Compound & Space group & Functional & Result \\
\hline
YMgZnGa & F$\bar{4}$3m, No. 216 & r²SCAN & plasma energy 4.35 eV; root mean square (RMS) electron velocity on the Fermi surface 7.93 ×10⁵ m/s; figure of merit ρ$_{0λ}$ 21.4 ×10⁻¹⁶ Ω m² \\
Sc$_{4}$Pt$_{3}$Cu & R$\bar{3}$m, No. 166 & r²SCAN & plasma energy 4.65 eV; root mean square (RMS) electron velocity on the Fermi surface 5.18 ×10⁵ m/s; figure of merit ρ$_{0λ}$ 12.6 ×10⁻¹⁶ Ω m²; minimum plasma frequency 4.64 eV; largest intraband plasma frequency 4.65 eV; product of bulk resistivity and mean free path (ρ$_{0λ}$) along the optimal axis 12.5 ×10⁻¹⁶ Ω m² \\
Y$_{9}$Mg$_{3}$C$_{2}$ & P$\bar{3}$m1, No. 164 & r²SCAN & plasma energy 1.67 eV; root mean square (RMS) electron velocity on the Fermi surface 1.73 ×10⁵ m/s; figure of merit ρ$_{0λ}$ 36.1 ×10⁻¹⁶ Ω m²; minimum plasma frequency 1.54 eV; largest intraband plasma frequency 1.73 eV; product of bulk resistivity and mean free path (ρ$_{0λ}$) along the optimal axis 34.0 ×10⁻¹⁶ Ω m² \\
AuLa3N & Ima2 & r2SCAN+rVV10 & plasma energy 3.01 eV; root mean square (RMS) electron velocity on the Fermi surface 3.67 ×10⁵ m/s; figure of merit ρ$_{0λ}$ 20.9 ×10⁻¹⁶ Ω m²; minimum plasma frequency 2.90 eV; largest intraband plasma frequency 3.17 eV; product of bulk resistivity and mean free path (ρ$_{0λ}$) along the optimal axis 19.3 ×10⁻¹⁶ Ω m² \\
YPd5P2 & Immm & r²SCAN & plasma energy 3.37 eV; root mean square (RMS) electron velocity on the Fermi surface 3.78 ×10⁵ m/s; figure of merit ρ$_{0λ}$ 17.6 ×10⁻¹⁶ Ω m²; minimum plasma frequency 3.02 eV; largest intraband plasma frequency 3.68 eV; product of bulk resistivity and mean free path (ρ$_{0λ}$) along the optimal axis 16.1 ×10⁻¹⁶ Ω m² \\
Ba$_{2}$YCr$_{3}$O$_{8}$ & P4/mmm, No. 123 & r2SCAN+U & plasma energy 1.17 eV; root mean square (RMS) electron velocity on the Fermi surface 2.42 ×10⁵ m/s; figure of merit ρ$_{0λ}$ 102 ×10⁻¹⁶ Ω m²; minimum plasma frequency 0.55 eV; largest intraband plasma frequency 1.38 eV; product of bulk resistivity and mean free path (ρ$_{0λ}$) along the optimal axis 71.7 ×10⁻¹⁶ Ω m² \\
Zr$_{4}$CoAg & P4/mmm, No. 123 & r²SCAN & plasma energy 3.18 eV; root mean square (RMS) electron velocity on the Fermi surface 3.93 ×10⁵ m/s; figure of merit ρ$_{0λ}$ 21.0 ×10⁻¹⁶ Ω m²; minimum plasma frequency 1.90 eV; largest intraband plasma frequency 3.65 eV; product of bulk resistivity and mean free path (ρ$_{0λ}$) along the optimal axis 15.7 ×10⁻¹⁶ Ω m² \\
Ge2Rh2Tm & I4/mmm & r²SCAN & plasma energy 4.16 eV; root mean square (RMS) electron velocity on the Fermi surface 4.84 ×10⁵ m/s; figure of merit ρ$_{0λ}$ 16.2 ×10⁻¹⁶ Ω m²; minimum plasma frequency 3.51 eV; largest intraband plasma frequency 5.23 eV; product of bulk resistivity and mean free path (ρ$_{0λ}$) along the optimal axis 11.5 ×10⁻¹⁶ Ω m² \\
YbLu$_{2}$Po$_{4}$ & P2/m, No. 10 & r2SCAN+rVV10 & plasma energy 0.52 eV; root mean square (RMS) electron velocity on the Fermi surface 1.78 ×10⁵ m/s; figure of merit ρ$_{0λ}$ 511 ×10⁻¹⁶ Ω m²; minimum plasma frequency 0.25 eV; largest intraband plasma frequency 0.62 eV; product of bulk resistivity and mean free path (ρ$_{0λ}$) along the optimal axis 388 ×10⁻¹⁶ Ω m² \\
ScZr$_{2}$Bi & Cmcm, No. 63 & r²SCAN & plasma energy 2.59 eV; root mean square (RMS) electron velocity on the Fermi surface 2.59 ×10⁵ m/s; figure of merit ρ$_{0λ}$ 20.5 ×10⁻¹⁶ Ω m²; minimum plasma frequency 2.11 eV; largest intraband plasma frequency 2.89 eV; product of bulk resistivity and mean free path (ρ$_{0λ}$) along the optimal axis 16.6 ×10⁻¹⁶ Ω m² \\
CaCuAgGe$_{2}$ & I$\bar{4}$m2, No. 119 & r²SCAN & plasma energy 5.59 eV; root mean square (RMS) electron velocity on the Fermi surface 8.71 ×10⁵ m/s; figure of merit ρ$_{0λ}$ 14.2 ×10⁻¹⁶ Ω m²; minimum plasma frequency 5.17 eV; largest intraband plasma frequency 6.35 eV; product of bulk resistivity and mean free path (ρ$_{0λ}$) along the optimal axis 11.0 ×10⁻¹⁶ Ω m² \\
CaLa$_{2}$PtAl$_{3}$Ge$_{2}$ & Amm2, No. 38 & r²SCAN & plasma energy 2.57 eV; root mean square (RMS) electron velocity on the Fermi surface 3.45 ×10⁵ m/s; figure of merit ρ$_{0λ}$ 28.1 ×10⁻¹⁶ Ω m²; minimum plasma frequency 2.37 eV; largest intraband plasma frequency 2.83 eV; product of bulk resistivity and mean free path (ρ$_{0λ}$) along the optimal axis 24.5 ×10⁻¹⁶ Ω m² \\
SrCa$_{6}$Sn$_{3}$N$_{2}$ & Cmmm, No. 65 & r²SCAN & plasma energy 1.47 eV; root mean square (RMS) electron velocity on the Fermi surface 4.15 ×10⁵ m/s; figure of merit ρ$_{0λ}$ 104 ×10⁻¹⁶ Ω m²; minimum plasma frequency 0.61 eV; largest intraband plasma frequency 1.98 eV; product of bulk resistivity and mean free path (ρ$_{0λ}$) along the optimal axis 58.4 ×10⁻¹⁶ Ω m² \\
Zr$_{3}$Ir$_{2}$PdZn$_{2}$Al & Amm2, No. 38 & r²SCAN & plasma energy 3.52 eV; root mean square (RMS) electron velocity on the Fermi surface 3.36 ×10⁵ m/s; figure of merit ρ$_{0λ}$ 15.5 ×10⁻¹⁶ Ω m²; minimum plasma frequency 2.93 eV; largest intraband plasma frequency 4.47 eV; product of bulk resistivity and mean free path (ρ$_{0λ}$) along the optimal axis 11.2 ×10⁻¹⁶ Ω m² \\
Zr$_{5}$NiSn$_{3}$ & P6$_{3}$/mcm, No. 193 & r²SCAN & plasma energy 2.89 eV; root mean square (RMS) electron velocity on the Fermi surface 2.77 ×10⁵ m/s; figure of merit ρ$_{0λ}$ 17.8 ×10⁻¹⁶ Ω m²; minimum plasma frequency 1.97 eV; largest intraband plasma frequency 4.15 eV; product of bulk resistivity and mean free path (ρ$_{0λ}$) along the optimal axis 9.50 ×10⁻¹⁶ Ω m² \\
La6ZnGa3 & P21/m & r²SCAN & plasma energy 1.52 eV; root mean square (RMS) electron velocity on the Fermi surface 1.79 ×10⁵ m/s; figure of merit ρ$_{0λ}$ 41.4 ×10⁻¹⁶ Ω m²; minimum plasma frequency 1.43 eV; largest intraband plasma frequency 1.60 eV; product of bulk resistivity and mean free path (ρ$_{0λ}$) along the optimal axis 38.2 ×10⁻¹⁶ Ω m² \\
SrSc$_{4}$Cu$_{5}$ & P4/mmm, No. 123 & r²SCAN & plasma energy 4.30 eV; root mean square (RMS) electron velocity on the Fermi surface 4.35 ×10⁵ m/s; figure of merit ρ$_{0λ}$ 12.2 ×10⁻¹⁶ Ω m²; minimum plasma frequency 2.70 eV; largest intraband plasma frequency 4.90 eV; product of bulk resistivity and mean free path (ρ$_{0λ}$) along the optimal axis 9.66 ×10⁻¹⁶ Ω m² \\
Ba$_{2}$Ca$_{4}$Ni & I4/mmm, No. 139 & r²SCAN & plasma energy 1.61 eV; root mean square (RMS) electron velocity on the Fermi surface 3.13 ×10⁵ m/s; figure of merit ρ$_{0λ}$ 64.0 ×10⁻¹⁶ Ω m²; minimum plasma frequency 1.46 eV; largest intraband plasma frequency 1.68 eV; product of bulk resistivity and mean free path (ρ$_{0λ}$) along the optimal axis 60.5 ×10⁻¹⁶ Ω m² \\
NbV$_{5}$Mo$_{2}$ & I4/mmm, No. 139 & r²SCAN & plasma energy 6.91 eV; root mean square (RMS) electron velocity on the Fermi surface 5.22 ×10⁵ m/s; figure of merit ρ$_{0λ}$ 5.89 ×10⁻¹⁶ Ω m²; minimum plasma frequency 6.90 eV; largest intraband plasma frequency 6.91 eV; product of bulk resistivity and mean free path (ρ$_{0λ}$) along the optimal axis 5.89 ×10⁻¹⁶ Ω m² \\
BaPd$_{6}$Sb$_{4}$ & P$\bar{6}$m2, No. 187 & r²SCAN & plasma energy 3.83 eV; root mean square (RMS) electron velocity on the Fermi surface 5.08 ×10⁵ m/s; figure of merit ρ$_{0λ}$ 18.1 ×10⁻¹⁶ Ω m²; minimum plasma frequency 3.51 eV; largest intraband plasma frequency 4.40 eV; product of bulk resistivity and mean free path (ρ$_{0λ}$) along the optimal axis 13.8 ×10⁻¹⁶ Ω m² \\
BaPdZnAl & R3m, No. 160 & r²SCAN & plasma energy 4.91 eV; root mean square (RMS) electron velocity on the Fermi surface 5.96 ×10⁵ m/s; figure of merit ρ$_{0λ}$ 13.8 ×10⁻¹⁶ Ω m²; minimum plasma frequency 2.09 eV; largest intraband plasma frequency 5.83 eV; product of bulk resistivity and mean free path (ρ$_{0λ}$) along the optimal axis 10.2 ×10⁻¹⁶ Ω m² \\
HfAu$_{5}$ & C2/m, No. 12 & r²SCAN & plasma energy 5.10 eV; root mean square (RMS) electron velocity on the Fermi surface 6.61 ×10⁵ m/s; figure of merit ρ$_{0λ}$ 13.3 ×10⁻¹⁶ Ω m²; minimum plasma frequency 4.60 eV; largest intraband plasma frequency 5.78 eV; product of bulk resistivity and mean free path (ρ$_{0λ}$) along the optimal axis 11.0 ×10⁻¹⁶ Ω m² \\
SrIrPtGe$_{2}$ & P4/nmm, No. 129 & r²SCAN & plasma energy 4.06 eV; root mean square (RMS) electron velocity on the Fermi surface 5.60 ×10⁵ m/s; figure of merit ρ$_{0λ}$ 18.1 ×10⁻¹⁶ Ω m²; minimum plasma frequency 2.77 eV; largest intraband plasma frequency 4.57 eV; product of bulk resistivity and mean free path (ρ$_{0λ}$) along the optimal axis 14.0 ×10⁻¹⁶ Ω m² \\
MnCo$_{3}$ & Fm$\bar{3}$m, No. 225 & r²SCAN & plasma energy 6.16 eV; root mean square (RMS) electron velocity on the Fermi surface 4.98 ×10⁵ m/s; figure of merit ρ$_{0λ}$ 8.37 ×10⁻¹⁶ Ω m²; current spin polarisation P 67 % \\